First-principles data

1. SrRu2O6 (space group P63/mcm): PBEsol+DMFT electronic specific heat coefficient 12.348 mJ/(mol K²)
2. SrNiSe3 (space group P63mc): PBEsol+DMFT electronic specific heat coefficient 10.800 mJ/(mol K²)
3. GaNiO6Sn2 (space group R3, #146): PBEsol+DMFT electronic specific heat coefficient 7.35 mJ/(mol K²)
4. AgCu2Ni4 (space group Amm2, #38): PBEsol+DMFT electronic specific heat coefficient 75.81 mJ/(mol K²)
5. PdPtSi (space group F-43m, #216): PBEsol+DMFT electronic specific heat coefficient 3.123 mJ/(mol K²)
6. CNTi8 (space group Fm-3m, #225): PBEsol+DMFT electronic specific heat coefficient 42.02 mJ/(mol K²)
7. CoIn4 (space group I4/mmm, #139): PBEsol+DMFT electronic specific heat coefficient 13.950 mJ/(mol K²)
8. AgCuO2 (space group P21/c, #14), (010) facet, film thickness 4.9 Å: PBEsol+DMFT electronic specific heat coefficient 13.924 mJ/(mol K²)